First-principles data

Crystal & Space group & Case & Functional & Result \\
\hline
C$_{9}$H$_{7}$BrN$_{2}$O$_{4}$ & P2$_{1}$, #4 & - & r²SCAN+rVV10 & elastic constant (C46) 2.7 GPa \\
MgB$_{2}$C$_{2}$ & I4/mcm, #140 & - & DFT (PBEsol) & hole mass (harmonic mean over directions) 0.367 m_e \\
BaZn$_{4}$Si$_{3}$ & P4/mmm, #123 & - & optB88-vdW & formation energy -0.2 eV per atom \\
Ca3Bi2 & P-3m1 & at 300 K & r²SCAN+rVV10 & frequency below which heat is carried (50%) 27 cm-1; frequency below which heat is carried (90%) 66 cm-1 \\
C8H8N6O12 & P-1 & - & r²SCAN+rVV10 & volume 11 Å³ per atom \\
C$_{8}$H$_{8}$CaO$_{8}$ & P$\bar{1}$, #2 & conduction-band electrons & HSE06 + spin-orbit coupling & Seebeck coefficient at 300 K (doping 1e+18 per cm³) -568 μV/K; Seebeck coefficient at 300 K (doping 1e+19 per cm³) -371 μV/K; Seebeck coefficient at 300 K (doping 1e+20 per cm³) -186 μV/K; Seebeck coefficient at 300 K (doping 1e+21 per cm³) -60 μV/K \\
Y4NiGa & P21/m & - & r2SCAN meta-GGA & mean Bader charge (Y) 1.20 e; mean Bader charge (Ni) -2.50 e; mean Bader charge (Ga) -2.31 e \\
BeP$_{2}$N$_{4}$ & R$\bar{3}$, #148 & - & r2SCAN meta-GGA & strongest infrared line 862 cm-1; strongest infrared line's intensity 1788 km/mol; total infrared intensity 9908 km/mol; highest polar longitudinal frequency 1244 cm-1 \\